Simulation summary

monoclinic Hg4SeS2Te (Pm, no. 6) by SevenNet-l3i5+D3(BJ) (machine-learned potential) -> cell volume V 227.0 Å³, number of formula units Z 1, volume per atom 28.38 Å³
cubic InAuHf (F-43m, no. 216) by SCAN -> cell volume V (12 atoms) 258.9 Å³, volume per atom 21.58 Å³